Calculated properties

Within r2SCAN meta-GGA, CaMgPd2Al2 (space group P-3m1, trigonal) is found to have an E above hull of 62 meV/atom, a cohesive energy (E_coh) of 3.87 eV/atom, an electronic density of states at the Fermi level N(E_F) of 0.41 per eV per atom, a Sommerfeld constant without mass enhancement of 5.76 mJ/(mol K²) and a calculated density of 4.71 g/cm³.
Within r2SCAN meta-GGA, Ca2Cu3AuAs4 (space group P-4m2, tetragonal) is found to have an E above hull of 55 meV/atom, a cohesive energy (E_coh) of 3.61 eV/atom, an electronic density of states at the Fermi level N(E_F) of 0.32 per eV per atom, a Sommerfeld constant without mass enhancement of 7.5 mJ/(mol K²), a calculated density of 6.91 g/cm³ and a ΔE_f with SOC of -0.541 eV/atom.
non-crystalline Cu69Hf31 was studied in r2SCAN meta-GGA (remark: a learned potential made the glass), where its density of states N(E_F) equals 0.56 per eV per atom and its γ_bare equals 1.6 ×10⁻⁴ k_B/K per atom.
Within PBEsol+DMFT, Sc2TiMgN (space group P4/mmm, tetragonal) is found to have a Sommerfeld coefficient γ of 9.080 mJ/(mol K²).
Within r2SCAN meta-GGA, Ni2Cu2Zn (space group C2/m, monoclinic) is found to have an E above hull of 44 meV/atom, a cohesive energy (E_coh) of 3.77 eV/atom, an electronic density of states at the Fermi level N(E_F) of 0.58 per eV per atom, a Sommerfeld constant without mass enhancement of 6.90 mJ/(mol K²) and a calculated density of 9.14 g/cm³.
Within r2SCAN meta-GGA, NiIrSn2 (space group P-3m1, trigonal) is found to have an E above hull of 15 meV/atom, a cohesive energy (E_coh) of 4.82 eV/atom, an electronic density of states at the Fermi level N(E_F) of 0.43 per eV per atom, a Sommerfeld constant without mass enhancement of 4.00 mJ/(mol K²), a calculated density of 11.07 g/cm³ and a ΔE_f with SOC of -0.235 eV/atom.
Ti5Rh6Pd (space group Immm, orthorhombic) was studied in r2SCAN meta-GGA, where its E above hull equals 12 meV/atom, its cohesive energy (E_coh) equals 5.82 eV/atom, its electronic density of states at the Fermi level N(E_F) equals 0.65 per eV per atom, its Sommerfeld constant without mass enhancement equals 18.2 mJ/(mol K²) and its calculated density equals 9.12 g/cm³.
IrMoO5 (space group Amm2, orthorhombic) (at 2 GPa) was studied in PBEsol+DMFT, where its Sommerfeld coefficient γ equals 4.480 mJ/(mol K²).
TaZnAl2 (space group I4/mmm) was studied in r2SCAN meta-GGA, where its E above hull equals 88 meV/atom, its cohesive energy (E_coh) equals 4.38 eV/atom, its electronic density of states at the Fermi level N(E_F) equals 0.36 per eV per atom, its Sommerfeld constant without mass enhancement equals 3.44 mJ/(mol K²), its calculated density equals 7.99 g/cm³ and its ΔE_f with SOC equals -0.224 eV/atom.
Fe3Ni2Pt2 (space group C2/m, monoclinic) was studied in r2SCAN meta-GGA, where its E above hull equals 69 meV/atom, its cohesive energy (E_coh) equals 5.14 eV/atom, its electronic density of states at the Fermi level N(E_F) equals 0.63 per eV per atom, its Sommerfeld constant without mass enhancement equals 10.36 mJ/(mol K²), its calculated density equals 12.59 g/cm³ and its ΔE_f with SOC equals -0.186 eV/atom.
Within PBEsol+DMFT, RhCu2Zn4 (space group I4/mmm, tetragonal) (on the lattice of RhPt2Zn4) is found to have a Sommerfeld coefficient γ of 4.802 mJ/(mol K²).
Pd2Zn (space group Pnma, orthorhombic) was studied in r2SCAN meta-GGA, where its isochoric molar heat capacity at 50 K equals 25.2 J/(mol K), its isochoric molar heat capacity at 100 K equals 52.5 J/(mol K), its isochoric molar heat capacity at 200 K equals 67.8 J/(mol K), its isochoric molar heat capacity at 298 K equals 71.4 J/(mol K), its isochoric molar heat capacity at 600 K equals 74.1 J/(mol K) and its isochoric molar heat capacity at 1000 K equals 74.4 J/(mol K).